According to the study of a defect (r2SCAN, against HSE06's band edges), Mg at the Sc position (Mg_Sc) in 3R-CuScO2 has a mid-gap defect formation energy in the most favourable chemical-potential limit of -0.64 eV.
At the the study of a defect (r2SCAN, against HSE06's band edges, with one trapped carrier's self-interaction removed) level, Cd at the Al position (Cd_Al) in monoclinic GaAl7N8 (Cm) shows a mid-gap defect formation energy in the most favourable chemical-potential limit of 2.93 eV.
According to the study of a defect (r2SCAN+rVV10, against HSE06's band edges), interstitial H in Mg2Sn2As3P (C2) has a mid-gap defect formation energy in the most favourable chemical-potential limit of 1.35 eV.
According to the study of a defect (r2SCAN, against HSE06's band edges), interstitial Cl in Zn4SeS3 (R3m) has a mid-gap defect formation energy in the most favourable chemical-potential limit of 3.41 eV and an energy to form the interstitial from its elemental reservoir at a mid-gap Fermi level of 2.19 eV.
At the the study of a defect (r2SCAN, against HSE06's band edges) level, Cr at the Zn position (Cr_Zn) in monoclinic Zn3TeS2 (Cc) shows a mid-gap defect formation energy in the most favourable chemical-potential limit of 0.74 eV.